Formula & Method & Remark & Schottky barrier to the conduction band [eV] & Schottky barrier to the valence band [eV] \\
\hline
hexagonal Ti2AlC(0001) contact on orthorhombic GeSe(100) & r2SCAN+rVV10 with HSE06 band edges & this method failed a lab check: a barrier's change between two metals on one substrate & 0.01 & 1.32 \\